Simulation summary

r2SCAN+rVV10 run on TiN(001) on LiTaO3(11−20) (lithium niobate structure) finished: equilibrium interface separation deq = 1.91 angstrom
hybrid DFT (HSE06) run on ZrIrAl (#189) finished: ρ = 10.01 g/cm³, energy above the lowest-energy combination of other phases = 16 meV per atom
r2SCAN and r2SCAN+rVV10 run on TlTmS2 (#166) finished: high-frequency relative permittivity = 6.69, phonon contribution to the static permittivity = 15.3, refraction index = 2.59, Δn = 0.139, electronic zero-frequency reflectivity R(0) = 0.196, αel = 15.6 Å³ per formula unit
DFT (r2SCAN) run on Cu2CdSiS4 (#121) finished: Fröhlich coupling constant α for electrons = 0.423, electron polaron stabilization energy = 14 meV, electron effective mass including polaronic renormalisation = 0.23 m₀, Fröhlich α (holes) = 0.890, stabilisation energy of the hole polaron = 29 meV, polaron effective mass mp* (holes) = 1.1 m₀
r2SCAN+rVV10 run on InGa2Bi2 (#127) (remark: metallic, and in good metals electrons carry most of the heat) finished: Pugh's ductility index (B/G) = 3.48, compressional wave velocity = 2.71 km/s, transverse sound velocity = 1.23 km/s, Debye-averaged speed of sound = 1.39 km/s, Debye temperature = 141 K, minimum lattice thermal conductivity = 0.33 W/m-K
DFT-PBEsol run on Ti5AgAl4 (#123) finished: G_Hill = 67.48 GPa, Hill-averaged Young's modulus = 170.9 GPa, elastic stiffness constant C11 = 196.7 GPa, elastic stiffness constant C12 = 76.50 GPa, elastic stiffness constant C13 = 93.93 GPa, elastic stiffness constant C33 = 176.7 GPa
hybrid DFT (HSE06) run on K(F2)2(HF2) (#12) finished: calculated band-gap energy = 4.92 eV
r2SCAN+rVV10 run on ordered ZnSnSb1.5P0.5 (#5) finished: modulus of elasticity in shear = 30.2 GPa, modulus of elasticity in tension = 76.6 GPa, Poisson ratio = 0.27, ρ = 5.54 g/cm³, bulk modulus B = 55.3 GPa, universal anisotropy index A^U = 0.54
DFT (r2SCAN) run on Ca4Zn (#114) finished: minimum calcium–zinc bond distance d_min = 3.14 angstrom
DFT (r2SCAN) run on Tl3Mn2CrS6 (#12) finished: average Bader volume per Tl atom = 26.5 Å³, average Bader volume per Mn atom = 10.3 Å³, average Bader volume per Cr atom = 10.0 Å³, average Bader volume per S atom = 23.5 Å³
r2SCAN+U run on K2TiF5 (Pnma) finished: E_hull = 10 meV per atom, ρ = 3.02 g/cm³
r2SCAN+rVV10 run on BaZnO2(01-12) (P3121)/Cu3TaTe4(100) (P-43m) junction finished: separation work = 0.92 J m⁻², shortest film–substrate distance = 1.90 angstrom, interface dipole = 0.12 eV
DFT (r2SCAN) run on LaLuB2O6 (#2) finished: ρ = 6.22 g/cm³, energy above the lowest-energy combination of other phases = 33 meV per atom, atomisation energy per atom = 7.07 eV per atom
r2SCAN+rVV10 run on Sn(NH3)2F4 (#14) finished: Pugh's ductility index (B/G) = 2.24, compressional wave velocity = 3.65 km/s, transverse sound velocity = 1.93 km/s, Debye-averaged speed of sound = 2.16 km/s, Debye temperature = 309 K, minimum lattice thermal conductivity = 0.96 W/m-K
r2SCAN+rVV10 run on NaBeScTe3 (#63) finished: E_hull = 61 meV per atom, atomisation energy per atom = 3.82 eV per atom, ρ = 4.74 g/cm³, heat of formation with spin-orbit effects included = -1.023 eV per atom
hybrid DFT (HSE06) run on InAl2As3 (#9), Mg_Al defect, site 4a at 0.0 0.25 0.5 finished: (0/−1) level relative to the valence band maximum = 0.04 eV, (0/−1) level's depth below the conduction band minimum = 1.99 eV